Computed values

| formula | space group | functional | heat of formation [eV per atom] |
|---|---|---|---|
| SiBiSe$_3$ | R$\bar{3}$, no. 148 | BEEF-vdW | -0.43 |
| Sn$_2$RuCa$_2$ | C2/m, no. 12 | DFT (r2SCAN) | -0.52 |